| Formula | Space group | Functional | Convex hull distance ΔE_hull [meV per atom] | Cohesive energy of the solid [eV per atom] | Electronic DOS g(EF) [per eV per atom] | Sommerfeld parameter γ from the bare DOS at EF [mJ/(mol K²)] | D_calc [g/cm3] |
|---|---|---|---|---|---|---|---|
| YMg3Rh4 | P4/mmm | r2SCAN meta-GGA | 6 | 4.46 | 0.47 | 8.88 | 7.42 |